First-principles data

| Formula | Space group | Theory | Volume of the conventional unit cell (Z = 4) [Å³] | Volume per atom [Å³] |
|---|---|---|---|---|
| zinc-blende ZnSe | F-43m, #216 | r2SCAN+rVV10 | 180.0 | 22.50 |